{"compound": "Ca6Br5Cl7", "space_group": "Amm2, no. 38", "method": "r2SCAN+rVV10", "energy of formation [eV per atom]": -2.58}
{"compound": "Nb3CuAu2Zn6 intermetallic", "space_group": "Cmmm, no. 65", "method": "r2SCAN meta-GGA", "remark": "without LO-TO splitting", "top optical phonon [cm⁻¹]": 236}
{"compound": "InTi4C2Te", "space_group": "P-6m2, no. 187", "method": "r2SCAN meta-GGA", "states at Fermi level with spin-orbit coupling [per eV per atom]": 0.29}
{"compound": "Co3BO7P", "space_group": "Cm, no. 8", "method": "HSE06 hybrid DFT", "sizes of the largest moments within atomic spheres (Co) [μB]": 2.62}
{"compound": "rubidium sodium neptunium oxide (RbNaNpO4)", "space_group": "I4mm, no. 107", "method": "r2SCAN meta-GGA", "energy above hull [meV/atom]": 65, "cohesive energy [eV/atom]": 5.14, "density [g/cm³]": 5.33, "formation energy with spin-orbit coupling [eV/atom]": -2.661}
{"compound": "HfNb2Au", "space_group": "P4/mmm", "method": "PET-OMat-S (machine-learned potential)", "lowest optical phonon at the zone centre (negative if imaginary) [cm⁻¹]": 63.41}
{"compound": "strontium zinc antimonide (SrZn2Sb2)", "space_group": "P-3m1, no. 164", "method": "HSE06 with spin–orbit coupling", "undoped Seebeck coefficient (a, 300 K) [μV/K]": -170, "undoped Seebeck coefficient (a, 600 K) [μV/K]": -143, "undoped Seebeck coefficient (a, 900 K) [μV/K]": -132, "undoped Seebeck coefficient (c, 300 K) [μV/K]": 351, "undoped Seebeck coefficient (c, 600 K) [μV/K]": 313, "undoped Seebeck coefficient (c, 900 K) [μV/K]": 274}
{"compound": "Sr3Au2Zn intermetallic", "space_group": "Pnma, no. 62", "method": "r2SCAN meta-GGA", "states at the Fermi level [per eV per atom]": 0.56}
{"compound": "C8H12FNO4S", "space_group": "P-1, no. 2", "method": "r2SCAN+rVV10", "gap slope with pressure [meV/GPa]": -37.7, "calculated gap slope with log volume [eV]": 0.47, "calculated least direct gap slope with log volume [eV]": 0.16, "hydrostatic bulk modulus [GPa]": 12.5}
{"compound": "BaCa5Te6", "space_group": "C2/m", "system": "N on Te's site, site 8j at 0.24 0.33 0.74, in the growth that favours it most", "method": "r2SCAN+rVV10 with HSE06 band edges", "remark": "further charges may be stable", "formation energy with Fermi level in mid gap [eV]": 2.15}
{"compound": "lead tin telluride (PbSnTe2)", "space_group": "R3m, no. 160", "method": "HSE06 with spin–orbit coupling", "undoped Seebeck coefficient (900 K) [μV/K]": -51}
{"compound": "lithium copper phosphide (Li3CuP3)", "space_group": "C2/m, no. 12", "method": "r2SCAN meta-GGA", "absorption of a small sphere in water (400 to 700 nm) [μm²/μm³]": 8.4, "absorption of a small sphere in water (700 to 1350 nm) [μm²/μm³]": 13}
{"compound": "Zr3Ni2Ga6 intermetallic", "space_group": "Pmmn, no. 59", "method": "r2SCAN meta-GGA", "nearest neighbours (Ni–Ga) [Å]": 2.42, "nearest neighbours (Ga–Ga) [Å]": 2.57, "nearest neighbours (Zr–Ga) [Å]": 2.72}
{"compound": "La2MnPt3Ge4", "space_group": "P-4m2", "method": "r2SCAN meta-GGA", "states at the Fermi level [per eV per atom]": 0.41}
{"compound": "FeCo3Ga4 intermetallic", "space_group": "P4/mmm, no. 123", "method": "HISS", "largest spin moment on one atom [μB]": 3.052}
{"compound": "Ag5Au intermetallic", "space_group": "Amm2, no. 38", "method": "r2SCAN meta-GGA", "interband ε2 (3 eV)": 2.3, "interband ε2 (5 eV)": 3.9}
{"compound": "ordered In3P0.5Sb1.5Bi", "space_group": "Cm, no. 8", "system": "under uniaxial strain of +1% in the [001] direction", "method": "r2SCAN meta-GGA", "volume [Å³ per atom]": 34.7}
{"compound": "Y4AsN2Se", "space_group": "P2/m, no. 10", "method": "DFT (PBEsol)", "remark": "without LO-TO splitting", "top optical phonon [cm⁻¹]": 385}
{"compound": "Nb4FeNi intermetallic", "space_group": "P4/mcc, no. 124", "method": "r2SCAN meta-GGA", "energy of formation [eV per atom]": -0.06}
{"compound": "Ca2Cu2Sn3", "space_group": "Cmcm", "method": "r2SCAN+rVV10", "bulk modulus [GPa]": 62}
{"compound": "SrCuO2", "space_group": "Cmcm", "system": "-2% uniaxial strain along [010]", "method": "HSE06 hybrid DFT", "net moment [μB per atom]": 0.25}
{"compound": "2H delafossite AlCuO2", "experimental value": "AlCuO2 (delafossite, R-3m): thermal conductivity 3.5 W/(m K) (298 K)", "method": "HSE06 hybrid DFT", "lattice thermal conductivity along a at 300 K by the Boltzmann equation in HSE06 [W/(m K)]": 51.42, "lattice thermal conductivity along b at 300 K by the Boltzmann equation in HSE06 [W/(m K)]": 51.42, "lattice thermal conductivity along c at 300 K by the Boltzmann equation in HSE06 [W/(m K)]": 78.91, "free path beyond which half of the heat is carried at 300 K by the Boltzmann equation in HSE06 [nm]": 77.0, "mean lattice thermal conductivity with one isotope of each element at 300 K by the Boltzmann equation in HSE06 [W/(m K)]": 61.83, "share of the heat-carrying phonons' scattering that is by four-phonon collisions at 300 K by the Boltzmann equation in HSE06 [%]": 6.8}
{"compound": "non-crystalline hafnium-silicon-oxygen (16.7 at.% Hf, 16.7 at.% Si and 66.7 at.% O)", "system": "Ta-on-Hf substitution", "method": "HSE06 hybrid DFT", "remark": "this method failed its lab check; a learned potential made the glass", "standard deviation over sites of the transition level above valence band (+1/0) [eV]": 0.43, "standard deviation over sites of the transition level above valence band (0/-1) [eV]": 0.34, "standard deviation over sites of the transition level above valence band (+1/-1) [eV]": 0.33}
{"compound": "platinum aluminum germanide (Pt6AlGe)", "space_group": "P4/mmm, no. 123", "method": "r2SCAN meta-GGA", "elastic constant (C11) [GPa]": 333, "elastic constant (C12) [GPa]": 195, "elastic constant (C13) [GPa]": 190, "elastic constant (C33) [GPa]": 328, "elastic constant (C44) [GPa]": 81.3, "elastic constant (C66) [GPa]": 91.4}
{"compound": "Cu2V2O7", "space_group": "P-1", "method": "r2SCAN+U", "shear modulus [GPa]": 40, "Young's modulus [GPa]": 103}
{"compound": "NiPd2Au2 intermetallic", "space_group": "C2/m, no. 12", "system": "double counting: fixed, bands: r2scan, kelvin: 600", "method": "r2SCAN+DMFT at 600 K with a fixed double counting", "magnetic ions' share of the states at the poorer edge of the gap by DMFT, taken as 0 if there is no gap or a wide band sets it [%]": 0.00}
{"compound": "PtNi2In intermetallic", "space_group": "I-4m2, no. 119", "method": "DFT (PBEsol)", "volume [Å³ per atom]": 13.8}
{"compound": "Si7C", "space_group": "P-43m, no. 215", "system": "at 300 kelvin", "method": "r2SCAN meta-GGA", "lattice thermal conductivity [W/(m K)]": 87, "isotopically pure lattice thermal conductivity [W/(m K)]": 92, "lattice thermal conductivity in 100 nm grains [W/(m K)]": 30, "lattice thermal diffusivity [mm²/s]": 48, "isochoric heat capacity [MJ/(m³ K)]": 1.81, "heat capacity weighted anharmonic linewidth percent of frequency": 0.35}
{"compound": "ThRu intermetallic", "space_group": "Cmcm, no. 63", "system": "(010) face", "method": "r2SCAN meta-GGA", "surface energy [J/m²]": 0.93}
{"compound": "AuAl intermetallic", "space_group": "P6/mmm, no. 191", "method": "r2SCAN meta-GGA", "volume [Å³ per atom]": 19.2}
{"compound": "zirconium vanadium oxide (ZrV3O9)", "space_group": "Cc, no. 9", "method": "HSE06 hybrid DFT", "calculated least direct gap [eV]": 2.15, "density [g/cm³]": 2.89, "energy above competing phases [meV/atom]": 40}
{"compound": "CaIn3 intermetallic", "space_group": "Pm-3m, no. 221", "method": "DFT (PBEsol)", "lowest optical phonon at the zone centre (negative if imaginary) [cm⁻¹]": 77.04, "electron-phonon coupling constant λ": 0.477, "electrons' mean free path at 300 K [nm]": 9.879}